Computed values

Task: estimate the r²SCAN+rVV10 with HSE06 band edges result for a Sr atom occupying an Ag lattice site in orthorhombic BaYAgTe$_{3}$ (Cmcm) (defect formation energy minimized over growth conditions).
Answer: defect formation energy ΔH$_{D}$,q (q = +1, E$_{F}$ = E$_{V}$) 1.75 eV and defect formation energy ΔH$_{D}$,q (q = 0, E$_{F}$ = E$_{V}$) 3.08 eV

Q: What does r²SCAN+rVV10 with HSE06 band edges give for a Mo vacancy in hexagonal WMoSe$_{2}$S$_{2}$ (P$\bar{6}$m2) (defect formation energy minimized over growth conditions) (remark: further charges may be stable)?
A: The defect formation energy ΔH$_{D}$,q (q = -1, E$_{F}$ = E$_{V}$) is 4.29 eV and the defect formation energy ΔH$_{D}$,q (q = -3, E$_{F}$ = E$_{V}$) is 7.44 eV.